Simulation summary

With PET-MAD-S 1.6 (machine-learned potential), we obtain for V2WSiGe5 (P1) (-3.6% uniaxial strain parallel to [010]) a strain-induced change in total energy of 17.95 meV/atom and a uniaxial stress σ (positive in tension) of -11.76 GPa.
With DFT-PBEsol, we obtain for BaMgZn2Ga2 (P-3m1) an elastic stiffness constant C33 of 83.45 GPa, an elastic stiffness constant C44 of 28.39 GPa, a ν_VRH of 0.237, a polycrystalline longitudinal sound velocity of 4.173 km s⁻¹, a polycrystalline transverse sound velocity of 2.449 km s⁻¹ and a θD^el of 290.6 K.
With r2SCAN+rVV10, we obtain for Fm-3m Al(111) on P-3m1 Ta2C(01-11) an ideal work of separation of 3.02 J/m2, a minimum interfacial distance of 2.25 angstrom and a contact potential difference (CPD) of -0.517 eV.
Calculations on Ti3Fe4Ge4 (Immm) with DFT-r2SCAN yield a ΔHf of -0.33 eV per atom.
With DFT-PBEsol, we obtain for Sr2SnPtO6 (Fm-3m) an optical reflectivity at a wavelength of 589 nm of 17.67 %, an imaginary part of the refractive index at 589 nm of 0.079, a real part of the complex refractive index at 193 nm of 2.026, an imaginary part of the refractive index at 193 nm of 0.880 and a wavenumber of the lowest-lying optical phonon at the Brillouin zone centre (negative if imaginary) of -228.1 cm^-1.
With DFT-HSE06, we obtain for a configurationally random alloy of Bi2Te2Se0.867S0.133 (R-3m) a calculated band gap bowing parameter of 0.15 eV.
Calculations on NaLi2AsSe4 (I-42m) with r2SCAN+rVV10 yield a ΔHf of -0.84 eV per atom.
Calculations on Ta14NbIr (Cmmm) with DFT-r2SCAN yield an ε2 at 3 eV excluding the intraband (Drude) term of 16 and an ε2 at 5 eV excluding the intraband (Drude) term of 14.
With PBEsol+DMFT, we obtain for RuTi2O6 (P312) (ε_biax = -0.75% in the (0001) plane) a long-time d-shell moment in the paramagnet (maximum over sites) of 1.561 μ_B and a largest instantaneous d-shell magnetic moment of 2.003 μ_B.
With r2SCAN+rVV10 shifted to the HSE06 gap, we obtain for Cs2USe3 (C2/m) a direct-transition absorption onset at α = 10 × 10⁴ cm⁻¹ of 3.44 eV, a direct optical absorption coefficient α at λ = 589 nm of 0.00 per μm and an ideal PCE at 0.5 μm absorber thickness (direct transitions only) of 7.9 %.
With DFT-r2SCAN, we obtain for TaSn2S6 (C2/m) a density of states N(E) averaged over approximately EF ± 0.2 eV of 0.179 states/eV per atom.
With r2SCAN+rVV10, we obtain for Sr2ZnSbAs (Cmc21) a stiffness coefficient c11 of 91.1 GPa, a stiffness coefficient c12 of 29.7 GPa, a stiffness coefficient c13 of 30.5 GPa, a stiffness coefficient c22 of 70.3 GPa, a stiffness coefficient c23 of 25.4 GPa and a stiffness coefficient c33 of 68.3 GPa.
Calculations on Ni12ZnSb3 (P4/mmm) with DFT-r2SCAN yield a stiffness coefficient c11 of 279 GPa, a stiffness coefficient c12 of 133 GPa, a stiffness coefficient c13 of 156 GPa, a stiffness coefficient c33 of 250 GPa, a stiffness coefficient c44 of 99.8 GPa and a stiffness coefficient c66 of 86.3 GPa.
With DFT-r2SCAN, we obtain for ScIn2AlN4 (C2/m) a harmonic mean of the directional hole effective masses of 0.506 mₑ.
With r2SCAN+rVV10, we obtain for Cs2ReBr5Cl (I4mm) a ⟨q_Bader⟩(Cs) of 0.85 e, a ⟨q_Bader⟩(Re) of 1.54 e, a ⟨q_Bader⟩(Br) of -0.53 e and a ⟨q_Bader⟩(Cl) of -0.60 e.
With DFT-r2SCAN, we obtain for LaAg2Zn4 (I4/mmm) a shear modulus μ of 30.8 GPa, a Young's modulus of 82.4 GPa, a ν of 0.34, a D_calc of 8.09 g/cm³, an inverse volume compressibility of 84.7 GPa and a universal anisotropy index A^U of 1.5.